formula, symmetry, method, remark, result
Ba4Sr3LaIr4Ta4O24, "P-43m, no. 215", r²SCAN, -, net moment 0.00 μB per formula unit
Ag3RhS3, "R-3c, no. 167", HSE06, -, net moment 0.00 μB per formula unit
Co3NiGa2, "P4/mmm, no. 123", r²SCAN, -, magnetic moment 5.31 μB per formula unit
C12H11Cl2MnN5O, "Cc, no. 9", r²SCAN+rVV10, -, magnetic moment 5.00 μB/formula unit
NiPd3Au6, "C2/m, no. 12", r²SCAN, the magnetic order is undecided, magnetic moment 0.00 μB per formula unit
La6PdZn2, "P-62m, no. 189", r²SCAN, -, net moment 0.11 μB/formula unit
haydeeite (Cu3Mg(OH)6Cl2), -, vdW-DF3-opt2, -, magnetic moment 3.00 μB/formula unit
Nb6Co7 mu phase, -, r²SCAN, other calculations of this phase find no net moment, net moment 10.36 μB per formula unit
cubic Sr2NiWO6, Fm-3m, PBE0, other calculations of this phase find no net moment, net moment 2.0 μB/formula unit
CdMn2O4, I41/a, LDA, not the ground state, magnetic moment 8.00 μB per formula unit
CoMn3B2, "Fmm2, no. 42", r²SCAN, another spin order may be lower, magnetic moment 7.82 μB per formula unit
CsLuO2, P4/nmm, PBE, -, magnetic moment 0.00 μB/formula unit
austenitic Ni2MnGa, -, PBE, -, net magnetic moment 4.1 μB per formula unit
Nb7S12F, Cm, r²SCAN+rVV10, -, net moment 0.00 μB/formula unit
ScCu4Au, "P63mc, no. 186", r²SCAN, -, total magnetic moment 0.00 μB/formula unit
Mn2CrSnS6, R3, HISS, another spin order may be lower, magnetic moment 12.0 μB per formula unit
CsAgCl2, "Cmcm, no. 63", rev-vdW-DF2, -, net moment per formula unit 0.00 μB
mitrofanovite Pt3Te4, -, r²SCAN+rVV10, -, net moment per formula unit 0.00 μB
Cu2TiF8, "C2/m, no. 12", r²SCAN+U+rVV10, -, magnetic moment 0.00 μB per formula unit
TiCo7, Fm-3m, r²SCAN-L, doubtful, net magnetic moment per formula unit 9.94 μB
SrMoF6, "P312, no. 149", r²SCAN+U, -, total magnetic moment per formula unit 2.0 μB
MoIn2SbO8, "Cmmm, no. 65", r²SCAN, other calculations of this phase find no net moment, total spin moment 1.00 μB/formula unit
Ba2AcPuO6, "P21/c, no. 14", r²SCAN+U, -, total spin moment per formula unit 0.00 μB
YInS2, "R-3m, no. 166", optB86b-vdW, -, total magnetic moment 0.00 μB/formula unit